Gd2YCuAl3Si2 in Amm2, no. 38 | DFT (r2SCAN) | E above hull 22 meV/atom | crystal binding energy relative to isolated atoms 4.67 eV atom⁻¹ | D(E_F) 0.41 per eV per atom | Sommerfeld parameter γ from the bare DOS at E_F 8.73 mJ/(mol K²) | ρ_calc 5.75 g/cc
DyGa3 in P63/mmc, no. 194 | DFT (r2SCAN) | E above hull 6 meV/atom | D(E_F) 0.21 per eV per atom | Sommerfeld parameter γ from the bare DOS at E_F 2.00 mJ/(mol K²) | ρ_calc 8.17 g/cc
Sc8Fe2Pt in C2/m, no. 12 | DFT (r2SCAN) | E above hull 167 meV/atom | crystal binding energy relative to isolated atoms 4.46 eV atom⁻¹ | D(E_F) 0.81 per eV per atom | Sommerfeld parameter γ from the bare DOS at E_F 20.9 mJ/(mol K²) | ρ_calc 4.87 g/cc | formation energy with SOC -0.162 eV atom⁻¹
BaMg10Ag2 in Fmmm, no. 69 | DFT (r2SCAN) | E above hull 38 meV/atom | crystal binding energy relative to isolated atoms 2.01 eV atom⁻¹ | D(E_F) 0.57 per eV per atom | Sommerfeld parameter γ from the bare DOS at E_F 17.4 mJ/(mol K²) | ρ_calc 3.20 g/cc
Ni3As2 in Ibam | DFT (r2SCAN) | E above hull 30 meV/atom | crystal binding energy relative to isolated atoms 4.20 eV atom⁻¹ | D(E_F) 0.45 per eV per atom | Sommerfeld parameter γ from the bare DOS at E_F 5.35 mJ/(mol K²) | ρ_calc 8.20 g/cc [expt.: Ni3As2 (tetragonal): density = 7.86 g/cm³ (273 K)]
SrLaCu2Si2 in P-3m1, no. 164 | DFT (r2SCAN) | E above hull 9 meV/atom | crystal binding energy relative to isolated atoms 4.35 eV atom⁻¹ | D(E_F) 0.30 per eV per atom | Sommerfeld parameter γ from the bare DOS at E_F 4.20 mJ/(mol K²) | ρ_calc 5.13 g/cc
antiperovskite Yb3PbO | DFT (r2SCAN) | E above hull 0.0 meV/atom | crystal binding energy relative to isolated atoms 4.06 eV atom⁻¹ | D(E_F) 0.29 per eV per atom | Sommerfeld parameter γ from the bare DOS at E_F 3.35 mJ/(mol K²) | ρ_calc 11.22 g/cc | formation energy with SOC -1.695 eV atom⁻¹
Ca4Mn3TiO10 in P1, no. 1 | r²SCAN+U | E above hull 94 meV/atom | D(E_F) 0.05 per eV per atom | Sommerfeld parameter γ from the bare DOS at E_F 2.0 mJ/(mol K²) | ρ_calc 3.80 g/cc
BaPd2Si4 in I4/mmm | DFT (r2SCAN) | E above hull 95 meV/atom | crystal binding energy relative to isolated atoms 4.59 eV atom⁻¹ | D(E_F) 0.55 per eV per atom | Sommerfeld parameter γ from the bare DOS at E_F 9.03 mJ/(mol K²) | ρ_calc 5.15 g/cc
Sc2RuPt3Si4 in P-4m2, no. 115 | DFT (r2SCAN) | E above hull 42 meV/atom | crystal binding energy relative to isolated atoms 6.03 eV atom⁻¹ | D(E_F) 0.32 per eV per atom | Sommerfeld parameter γ from the bare DOS at E_F 7.6 mJ/(mol K²) | ρ_calc 9.19 g/cc | formation energy with SOC -1.019 eV atom⁻¹
Ni9Ge2As in P4/mmm, no. 123 | DFT (r2SCAN) | E above hull 20 meV/atom | crystal binding energy relative to isolated atoms 4.58 eV atom⁻¹ | D(E_F) 0.37 per eV per atom | Sommerfeld parameter γ from the bare DOS at E_F 10.6 mJ/(mol K²) | ρ_calc 9.36 g/cc
LaCo2Zn5 in Immm | DFT (r2SCAN) | E above hull 158 meV/atom | crystal binding energy relative to isolated atoms 2.70 eV atom⁻¹ | D(E_F) 0.47 per eV per atom | Sommerfeld parameter γ from the bare DOS at E_F 8.88 mJ/(mol K²) | ρ_calc 7.30 g/cc
MnRh5Ir2 in I4/mmm, no. 139 | DFT (r2SCAN) | E above hull 14 meV/atom | crystal binding energy relative to isolated atoms 5.70 eV atom⁻¹ | D(E_F) 0.91 per eV per atom | Sommerfeld parameter γ from the bare DOS at E_F 17.12 mJ/(mol K²) | ρ_calc 14.27 g/cc | formation energy with SOC -0.126 eV atom⁻¹
YbY2Se4 in Pnma, no. 62 | r²SCAN+rVV10 | E above hull 0.0 meV/atom | crystal binding energy relative to isolated atoms 5.33 eV atom⁻¹ | D(E_F) 0.38 per eV per atom | Sommerfeld parameter γ from the bare DOS at E_F 6.30 mJ/(mol K²) | ρ_calc 6.06 g/cc | formation energy with SOC -2.216 eV atom⁻¹
Rh2TiIn in I4/mmm | DFT (r2SCAN) | E above hull 0.0 meV/atom | crystal binding energy relative to isolated atoms 5.26 eV atom⁻¹ | D(E_F) 0.31 per eV per atom | Sommerfeld parameter γ from the bare DOS at E_F 2.96 mJ/(mol K²) | ρ_calc 9.89 g/cc
La2Ni7 in R-3m | DFT (r2SCAN) | E above hull 0.0 meV/atom | crystal binding energy relative to isolated atoms 4.75 eV atom⁻¹ | D(E_F) 0.66 per eV per atom | Sommerfeld parameter γ from the bare DOS at E_F 14.04 mJ/(mol K²) | ρ_calc 8.66 g/cc [expt.: La2Ni7 (Ce2Ni7 type, P63/mmc): density = 8.36 g/cm³ (X-ray density, X-ray powder diffraction)]
MgMnIr2 in P4/mmm, no. 123 | DFT (r2SCAN) | E above hull 46 meV/atom | crystal binding energy relative to isolated atoms 5.19 eV atom⁻¹ | D(E_F) 0.60 per eV per atom | Sommerfeld parameter γ from the bare DOS at E_F 5.64 mJ/(mol K²) | ρ_calc 13.54 g/cc | formation energy with SOC -0.377 eV atom⁻¹
Ni7InP2 in I4/mmm | DFT (r2SCAN) | E above hull 20 meV/atom | crystal binding energy relative to isolated atoms 4.56 eV atom⁻¹ | D(E_F) 0.56 per eV per atom | Sommerfeld parameter γ from the bare DOS at E_F 13.2 mJ/(mol K²) | ρ_calc 8.12 g/cc
Sc2CoPt in P4/mmm | DFT (r2SCAN) | E above hull 0.0 meV/atom | crystal binding energy relative to isolated atoms 5.47 eV atom⁻¹ | D(E_F) 0.35 per eV per atom | Sommerfeld parameter γ from the bare DOS at E_F 3.28 mJ/(mol K²) | ρ_calc 8.49 g/cc | formation energy with SOC -0.846 eV atom⁻¹
Y2Ru3Al in R-3m, no. 166 | DFT (r2SCAN) | E above hull 0.0 meV/atom | crystal binding energy relative to isolated atoms 5.59 eV atom⁻¹ | D(E_F) 0.60 per eV per atom | Sommerfeld parameter γ from the bare DOS at E_F 8.46 mJ/(mol K²) | ρ_calc 7.81 g/cc
Ag2SbAsSe4 in Imma, no. 74 | DFT (r2SCAN) | E above hull 61 meV/atom | crystal binding energy relative to isolated atoms 2.79 eV atom⁻¹ | D(E_F) 0.08 per eV per atom | Sommerfeld parameter γ from the bare DOS at E_F 1.60 mJ/(mol K²) | ρ_calc 6.67 g/cc | formation energy with SOC -0.131 eV atom⁻¹
YAsSe in P4/nmm | DFT (r2SCAN) | E above hull 22 meV/atom | crystal binding energy relative to isolated atoms 4.81 eV atom⁻¹ | D(E_F) 0.12 per eV per atom | Sommerfeld parameter γ from the bare DOS at E_F 0.84 mJ/(mol K²) | ρ_calc 6.03 g/cc
Zr4CuO2 in Cmcm, no. 63 | DFT (r2SCAN) | E above hull 52 meV/atom | crystal binding energy relative to isolated atoms 6.31 eV atom⁻¹ | D(E_F) 0.45 per eV per atom | Sommerfeld parameter γ from the bare DOS at E_F 7.35 mJ/(mol K²) | ρ_calc 7.21 g/cc
Sr3In2Si4 in C2/m, no. 12 | DFT (r2SCAN) | E above hull 110 meV/atom | crystal binding energy relative to isolated atoms 3.59 eV atom⁻¹ | D(E_F) 0.14 per eV per atom | Sommerfeld parameter γ from the bare DOS at E_F 3.06 mJ/(mol K²) | ρ_calc 4.34 g/cc